Computed values

At the PBE+U level, monoclinic VHfF₇ (P2₁, #4) shows a unit cell volume of 264.4 Å³ and a number of formula units Z of 2.
According to DFT (LDA), orthorhombic NbPd (Pmma, #51) has a cell volume V (Z = 2) of 61.56 Å³.
According to DFT (r2SCAN), hexagonal ScRuSi has a unit cell volume (Z = 3) of 138.2 Å³.
According to DFT (r2SCAN), BeCu2SnSe2S2 (C2) has a unit-cell volume of 318.5 Å³ and a number of formula units Z of 2.
According to optB88-vdW, IrPt2Zn (P4/mmm) has a cell volume V of 59.75 Å³ and a number of formula units Z of 1.
At the vdW-DF-C09 level, monoclinic CSi₃O₈ (C2/m, #12) shows a volume of the unit cell (Z = 2) of 184.1 Å³.
According to DFT (r2SCAN), Nb3Pd4C3 (P21/m) has a cell volume (Z = 2) of 264.8 Å³.
At the HISS level, LiHg2TlSe2S2 (C2) shows a unit cell volume (16 atoms) of 415.7 Å³.
According to DFT-PBEsol, Ba3BeO3(O2) (Pma2) has a volume of the unit cell (18 atoms) of 313.9 Å³.
At the optB86b-vdW level, rhombohedral thallium bismuth disulfide (R3̄m, #166) shows a unit cell volume (hexagonal axes) of 323.5 Å³ and a number of formula units Z of 3.
According to PET-OMAD-S (machine-learned potential), rhombohedral Ba₃Y₄O₉ (R3, #146) has a unit cell volume (hexagonal axes) of 800.8 Å³ and a number of atoms in the cell of 48.
At the DFT (r2SCAN) level, La2Pt4BiSb3 (P-4m2) shows a unit-cell volume of 235.3 Å³ and a number of formula units Z of 1.
According to DFT-PBEsol, tetragonal VPd₂Au (P4/mmm, #123) has a unit cell volume (Z = 1) of 58.78 Å³.
According to DFT (r2SCAN), rhombohedral NaLi₂AlH₆ (R3̄, #148) has a cell volume (hexagonal axes, 60 atoms) of 546.6 Å³ and a volume per atom of 9.110 Å³.
At the DFT (r2SCAN) level, orthorhombic Ti₃NiN (Cmcm, #63) shows a conventional cell volume of 253.4 Å³ and a number of atoms in the cell of 20.
According to DFT-PBEsol, Pt7PdGeSi7 (Pm) has a volume of the unit cell of 240.2 Å³ and a number of formula units Z of 1.
According to DFT (r2SCAN), U2OsAl3 (P63/mmc) has a cell volume (Z = 2) of 226.1 Å³ and a volume per atom of 18.84 Å³.
At the hybrid DFT (HSE06) level, trigonal LiCdInS₂ (P3m1, #156) shows a cell volume V (Z = 1) of 121.2 Å³.
At the PBE+D3(BJ) level, δ-AuSn (P6₃/mmc, #194) shows a unit-cell volume (4 atoms) of 91.70 Å³.
According to BEEF-vdW, IrPd5Si3 (I-4m2) has a unit-cell volume (18 atoms) of 283.2 Å³ and a volume per atom of 15.73 Å³.
According to DFT (r2SCAN), hexagonal UCuGa (P6₃/mmc, #194) has a unit cell volume (6 atoms) of 105.8 Å³.
According to PBE+D3(BJ), hexagonal SbB₇N₈ (P6̄m2, #187) has a unit cell volume of 171.4 Å³, a number of atoms in the cell of 16 and a volume per atom of 10.71 Å³.
At the r2SCAN+rVV10 level, trigonal copper ditelluride (P3̄m1, #164) shows a cell volume V (3 atoms) of 69.75 Å³ and a volume per atom of 23.25 Å³.
According to PET-OMat-S (machine-learned potential), tetragonal MgCd₂ZnTe₄ (I4̄, #82) has a volume of the unit cell (16 atoms) of 545.1 Å³.